Simulation summary

| Formula | Symmetry | System | Method | Remark | Result |
|---|---|---|---|---|---|
| defect stannite In2ZnSe4 | - | - | r²SCAN+rVV10 | - | ∂Eg/∂p 34.3 meV/GPa; calculated volume deformation potential of the band gap aV -1.34 eV; calculated rate of change of the minimum vertical gap with the natural logarithm of volume -1.34 eV; bulk modulus of elasticity 39.2 GPa |
| In5GaS8 | I-4 | - | HSE06 hybrid DFT | - | calculated energy band gap 0.00 eV |
| gallium arsenide (110) deposited on Bi2Al4O9(100), coincidence cell 2 | - | - | r²SCAN+rVV10 with HSE06 band edges | - | ΔEv (GaAs relative to Bi2Al4O9) 2.38 eV; ΔEc (GaAs relative to Bi2Al4O9) -0.177 eV |
| MnRb2Se3 | Cmcm, no. 63 | - | r²SCAN+rVV10 | - | rubidium electric field gradient (Vzz) 3.86 ×10²¹ V/m²; asymmetry parameter η of the Rb EFG tensor 0.45; modulus of the rubidium nuclear quadrupole coupling e²Qq/h 12.5 MHz; highest Rb NQR frequency 6.44 MHz; manganese electric field gradient (Vzz) -1.60 ×10²¹ V/m²; asymmetry parameter η of the Mn EFG tensor 0.17 |
| InGeSbO6 | P42nm | - | r2SCAN meta-GGA | signs depend on the cell's orientation | second-order nonlinear coefficient d33 -0.84 pm/V; second-order nonlinear coefficient d31 0.49 pm/V |
| K2Mg(CO3)2 | R-3m | - | vdW-DF2 | - | polycrystalline shear modulus G 27.7 GPa; polycrystalline Young's modulus E 72.2 GPa; orientation-averaged Poisson's ratio 0.303; c11 163 GPa; c12 53.5 GPa; c13 30.2 GPa |
| FeCuGdBaO5 | P4mm, no. 99 | - | r²SCAN+U | - | convex hull distance ΔE_hull 0.0 meV per atom; mass density 7.00 g cm⁻³ |
| tricalcium tungstate (001)/silicon(110) stack | - | - | r²SCAN+rVV10 | - | work of separation (WoS) 1.66 J/m²; closest atomic contact across the interface 1.68 Å; interfacial dipole energy -2.96 eV |
| CdAg2SiS2Se2 | C2, no. 5 | uniaxial strain ε = -0.8% along [010] | DFT (PBEsol) | - | electron effective mass m* 0.12 mₑ |
| 2H-LaBr2 | - | - | r²SCAN+rVV10 | - | ⟨V_Bader⟩(La) 26.6 Å^3; ⟨V_Bader⟩(Br) 36.9 Å^3 |
| NiBaGe3 | Cmcm, no. 63 | - | r2SCAN meta-GGA | - | E_f -0.44 eV/atom |
| Bi2Zr3 | R-3m, no. 166 | - | HSE06 hybrid DFT | - | calculated energy band gap 0.00 eV |